Cu2Sb-type MnAlGe (space group P4/nmm) by HSEsol (remark: doubtful) -> conventional cell volume (6 atoms) 95.17 Å³, volume per atom 15.86 Å³
orthorhombic bismuth(III) sulfide by PET-OMATPES (a learned potential that was trained on r²SCAN), at its own relaxed structure and not DFT's -> conventional cell volume (Z = 4) 515.6 Å³
CuLaNi4 (space group Cmmm) by DFT-PBEsol -> conventional cell volume (12 atoms) 166.8 Å³, volume per atom 13.90 Å³
Se3Sn2TeZn2 (space group P4/mmm) by DFT-PBEsol -> conventional cell volume 188.3 Å³, number of formula units Z 1, volume per atom 23.53 Å³